We ran HSE06+D3 on YHSe₂ (P2₁/m, no. 11) and found that its cell volume V (8 atoms) is 198.0 Å³.

When PbFe₂OS₂ (Pmmn, no. 59) is calculated with SevenNet-0 (machine-learned potential) (remark: doubtful: it relaxed to a cell whose proportions differ from the given one's by over 8%), the cell volume V is 234.7 Å³ and the number of atoms in the cell is 12.

We ran DFT-LDA on Tl₄VSnF₁₂ (P3̄m1, no. 164) and found that its cell volume V (18 atoms) is 269.0 Å³ and its volume per atom is 14.94 Å³.

When ordered Mg₀.₅Hg₀.₂₅Zn₀.₂₅S (I4̄2m, no. 121) is calculated with r²SCAN+rVV10, the cell volume V is 357.3 Å³ and the number of atoms in the cell is 16.

We ran r2SCAN meta-GGA on Ca₆Mg₂P (Fm3̄m, no. 225) and found that its cell volume V (Z = 4) is 1283 Å³.

We ran r2SCAN meta-GGA on CaNiH3 (Pm-3m) and found that its cell volume V is 42.85 Å³ and its number of atoms in the cell is 5.

We ran r2SCAN meta-GGA on Ta₂MoO₈ (Cmm2, no. 35) and found that its cell volume V is 304.0 Å³ and its number of formula units Z is 2.

When cubic STO (Pm3̄m, no. 221) is calculated with HSE06 hybrid DFT, the cell volume V is 59.05 Å³ and the number of atoms in the cell is 5.